formula  symmetry  system  method  remark  result
Hf2TiN  Immm, #71  (010) face, 10.2 Å film  r2SCAN+D3(BJ)-ATM  -  DOS near EF (about ±0.2 eV) 0.636 states/eV per atom
Ni2P2O7  C2/m, #12  -  r2SCAN+U  -  conduction-band density-of-states effective mass 11 m_0; effective DOS Nc (T = 300 K) 8.8e+20 per cm³; splitting between the lowest CB and the next like-spin CB 0.03 eV; mh 5.0 m_0; mh* (DOS) 6.5 m_0; Nv at 300 K 4.1e+20 per cm³
Ir3Pt4Cu  P4/mmm, #123  on the lattice of Co3Pt4Cu  LDA+SOC  -  DOS near EF (about ±0.2 eV) 1.165 states/eV per atom
MgLuCu3Ag  R3m, #160  on the lattice of MgScCu3Ag  optB86b-vdW  -  DOS near EF (about ±0.2 eV) 0.491 states/eV per atom
La4SiSe2S  P2/m, #10  -  r2SCAN+rVV10  -  unscreened free-carrier plasma energy ħω_p 3.77 eV; lowest bare plasma energy over all polarisations 3.55 eV; energy of the lowest plasmon mode 11.70 eV; opaque-surface solar absorptance α_sol 61 %; luminous transmittance of a 10 nm thick film 58 %; spectral width of the hyperbolic regime 0.00 eV
RuIr2Sn7  Fmm2, #42  -  r2SCAN  -  ⟨V_Bader⟩(Ru) 19.2 Å³; ⟨V_Bader⟩(Ir) 22.5 Å³; ⟨V_Bader⟩(Sn) 20.6 Å³
CsBaF3  R3c, #161  -  PBE0+SOC  -  elastic stiffness coefficient c33 31.46 GPa; elastic stiffness coefficient c44 13.65 GPa; Voigt-Reuss-Hill Poisson ratio ν_VRH 0.329; longitudinal sound velocity vl (polycrystalline) 3.263 km/s; S-wave velocity of the polycrystalline material 1.647 km/s; ΘD (elastic) 187.3 K
Ga6N5  P3m1, #156  -  r2SCAN  -  ρ_calc 6.08 g/cm^3; decomposition energy ΔEd (compound minus competing phases) 108 meV/atom; energy of cohesion 4.21 eV/atom; total DOS at the Fermi energy 0.05 per eV per atom
mullite-type PbAlO(BO3)  -  -  r2SCAN  -  root-mean-square displacement of Pb along one axis at 0 K 0.032 Å; root-mean-square displacement of Al along one axis at 0 K 0.045 Å; root-mean-square displacement of B along one axis at 0 K 0.051 Å; root-mean-square displacement of O along one axis at 0 K 0.053 Å
RhCu5  P2/m  -  PBEsol  -  ρ_calc 9.872 g/cm^3; average nearest-neighbor distance 2.514 Å; cell length a 4.382 Å; cell parameter along the b axis 2.587 Å; lattice constant c 6.245 Å; β (conventional cell) 91.76 degrees
Sc2V2Ge2C  I4/mmm, #139  -  r2SCAN  -  largest sphere-integrated spin magnetisation 0.83 μ_B; total energy of the lowest non-AM ordering minus that of the lowest AM ordering -65 meV per magnetic atom
SnGeSi  P-3m1, #164  -  HSE06  -  lowest zone-center optical phonon frequency (negative if imaginary) 45.07 cm-1
C3H10BaNO9P3  P-1, #2  -  r2SCAN+rVV10  -  electron effective mass m* 2.80 m_0
amorphous Hf53Ti25Si22 oxide  -  -  r2SCAN+rVV10  a learned potential made the glass  volumetric mass density 6.564 g/cm^3; Young's modulus (Y) 127.026 GPa; average coordination number of the cations 5.640; avg. bond length 1.989 Å; formation energy E_f -3.427 eV/atom
TiV2Ga3  Cmmm, #65  +2.4% uniaxial strain along [010], other dimensions held  HSE06  -  DOS near EF (about ±0.2 eV) 0.318 states/eV per atom; ΔE vs. the undeformed cell 5.402 meV/atom; uniaxial normal stress (compression negative) 4.986 GPa
ZrSiO4  I4_1/amd, #141  P_{Si}–v_{O} complex  HSE06  shallow levels aren't counted  highest thermodynamically stable charge state 3 e; most negative stable charge state -3 e
RaMoO4  I41/a  -  r2SCAN  -  ΔE(VB1–VB2) 0.00 eV
Ca2Co3Ge5  C2/c, #15  -  r2SCAN  -  dNN(Co–Ge) 2.33 Å; dNN(Ca–Ge) 2.93 Å
RbAu3Ga2  Pnma, #62  (111) face  r2SCAN  -  work function 3.39 eV
Zr3SiSe  Cmcm, #63  -  r2SCAN  without LO-TO splitting  highest Γ-point phonon frequency 350 cm-1
Y2SnTe4  C2/m  electrons  HSE06 + spin-orbit coupling  -  peak relaxation-time-normalized power factor at 300 K 14 ×10¹⁰ W/(m K² s); peak relaxation-time-normalized power factor at 600 K 34 ×10¹⁰ W/(m K² s); peak relaxation-time-normalized power factor at 900 K 52 ×10¹⁰ W/(m K² s)
Zn(NH3)2Cl  C2/c  -  r2SCAN+rVV10  -  density of states at the Fermi energy 0.036 per eV per atom
RuZn8Si7Sb16  I-4, #82  -  HSEsol  -  atomic volume 26.7 A^3/atom
C2H3KN8O2  P-1, #2  conduction-band electrons  r2SCAN + spin-orbit coupling  -  peak relaxation-time-normalized power factor at 300 K 7.4 ×10¹⁰ W/(m K² s); peak relaxation-time-normalized power factor at 600 K 8.5 ×10¹⁰ W/(m K² s); peak relaxation-time-normalized power factor at 900 K 7.7 ×10¹⁰ W/(m K² s)